Crystal, Symmetry, Case, Functional, Result
LaCu3P2, C2/m, -, r²SCAN, bulk resistivity times mean free path along the axis where the product is largest 132 ×10⁻¹⁶ Ω m²
Ti4GaAs, P-6m2, O_i, r²SCAN, binding energy of a single interstitial O atom 3.25 eV; relaxation volume of one O interstitial 14.5 Å³; M_tot(host cell + one O atom) − M_tot(host cell) 1.15 μB